DFT results

With rVV10, we obtain for ordered ZrS0.5Se0.5Te [P3m1] (external pressure of 1 GPa) (remark: without LO-TO splitting) a highest zone-center phonon of 278 cm⁻¹.
With r²SCAN, we obtain for SrCaAgBi [F-43m] (remark: without LO-TO splitting) a highest zone-center phonon of 143 cm⁻¹.
With MACE-MPA-0 (machine-learned potential), we obtain for sodium lanthanum tin oxide (NaLaSn<sub>2</sub>O<sub>6</sub>) [P4/mmm, no. 123] (remark: without LO-TO splitting) a highest zone-center phonon of 732 cm⁻¹.
Calculations on Ru<sub>3</sub>RhPt<sub>2</sub> intermetallic [P3m1, no. 156] with MACE-MPA-0 (machine-learned potential) (remark: without LO-TO splitting) yield a highest zone-center phonon of 228 cm⁻¹.
With r²SCAN, we obtain for ScCu<sub>4</sub>Ga intermetallic [F-43m, no. 216] (remark: without LO-TO splitting) a highest zone-center phonon of 342 cm⁻¹.
With PET-OMat-S (machine-learned potential), we obtain for TiMnIrRu intermetallic [P4<sub>2</sub>/mmc, no. 131] (remark: without LO-TO splitting) a highest zone-center phonon of 327 cm⁻¹.
Calculations on CuCNH<sub>2</sub>S<sub>2</sub> [P2<sub>1</sub>2<sub>1</sub>2<sub>1</sub>, no. 19] with r²SCAN (remark: without LO-TO splitting) yield a highest zone-center phonon of 3528 cm⁻¹.
Calculations on Ga<sub>2</sub>B<sub>4</sub>As<sub>3</sub>Sb<sub>3</sub> [P3m1, no. 156] with GGA-PBEsol (remark: doubtful: the smearing may have much effect on the result; without LO-TO splitting) yield a highest zone-center phonon of 645 cm⁻¹.
Calculations on copper tin antimonide (Cu<sub>2</sub>SnSb) [R-3m, no. 166] (on the lattice of Au2SnSb) with BEEF-vdW (remark: without LO-TO splitting) yield a highest zone-center phonon of 95 cm⁻¹.
With HSE, we obtain for nickel tin oxide (NiSnO<sub>2</sub>) [P6<sub>3</sub>/mmc, no. 194] (remark: not the ground state; without LO-TO splitting) a highest zone-center phonon of 687 cm⁻¹.
Calculations on TiCoAuGa intermetallic [I-4m2, no. 119] (at 4 GPa) with GGA-PBEsol (remark: without LO-TO splitting) yield a highest zone-center phonon of 266 cm⁻¹.
With r²SCAN, we obtain for calcium scandium selenide (CaSc<sub>2</sub>Se<sub>4</sub>) [I422, no. 97] (on the lattice of CaAl2Se4) (remark: without LO-TO splitting) a highest zone-center phonon of 389 cm⁻¹.
Calculations on KRbSe [F-43m] with SevenNet-0 (machine-learned potential) (remark: without LO-TO splitting) yield a highest zone-center phonon of 86 cm⁻¹.
Calculations on Ga<sub>3</sub>BP<sub>4</sub> [P-4m2, no. 115] (+2.25% biaxial strain in the (001) plane) with HSE (remark: without LO-TO splitting) yield a highest zone-center phonon of 645 cm⁻¹.
With PET-OMat-S (machine-learned potential), we obtain for copper zinc lead selenide (Cu<sub>2</sub>ZnPbSe<sub>4</sub>) [I-4, no. 82] (at 2 GPa) (remark: without LO-TO splitting) a highest zone-center phonon of 211 cm⁻¹.
With r2SCAN+rVV10, we obtain for potassium phosphide (K<sub>3</sub>P<sub>11</sub>) [Pbcn, no. 60] (remark: without LO-TO splitting) a highest zone-center phonon of 463 cm⁻¹.